When PaTiN3 in #62 is calculated with r²SCAN, the ΔE_f is -1.79 eV/atom. We ran LAK on MgAl2O4 spinel and found that its orientationally averaged effective hole mass (harmonic average) is 2.509 m_e.